Computed values

crystal, symmetry, theory, result
W2RuN, "P-6m2, no. 187", PBEsol, unit cell volume (Z = 1) 49.46 Å³
Bi7CrSi8O28, "P1, no. 1", r2SCAN, conventional cell volume (44 atoms) 575.5 Å³; volume per atom 13.08 Å³
zinc titanium nitride, "I-42d, no. 122", r2SCAN, unit cell volume 191.2 Å³; number of formula units Z 4; volume per atom 11.95 Å³
RuPt, P4/nmm, SCAN, conventional cell volume 56.23 Å³; number of formula units Z 2
BaCaPtO3, "C2/m, no. 12", HSE06, volume of the conventional unit cell (24 atoms) 368.7 Å³
Ca3MgTe4, "I4/mmm, no. 139", r2SCAN, volume of the conventional unit cell 994.6 Å³; number of formula units Z 4
tetragonal CsPb2Br5, -, vdW-DF-cx, unit-cell volume 1061 Å³; number of formula units Z 4; volume per atom 33.15 Å³
Ni3HgC, "Pm-3m, no. 221", LAK, volume of the unit cell 60.01 Å³; number of formula units Z 1
Cd2MnZnO4, "Cm, no. 8", PBE, unit-cell volume 237.2 Å³; number of atoms in the cell 16; volume per atom 14.83 Å³
TlMgCl3, Pnma, r²SCAN+rVV10, cell volume 500.0 Å³; number of atoms in the cell 20
Nd[B(OH)4](SO4)·2H2O, "P21/m, no. 11", r²SCAN+rVV10, unit cell volume (42 atoms) 390.2 Å³
Sc4Bi3Se, Cmmm, r²SCAN+rVV10, conventional cell volume (16 atoms) 402.4 Å³